Compound  Case  Method  Remark  Energy difference ΔE with respect to the zincblende phase [meV per atom]
6H-SiC  relaxed from P63mc polymorph 2  PET-OMat-S (machine-learned potential)  -  3.92
wurtzite BN  -  r²SCAN+rVV10  doubtful: it includes the strain energy of another functional's geometry  19.50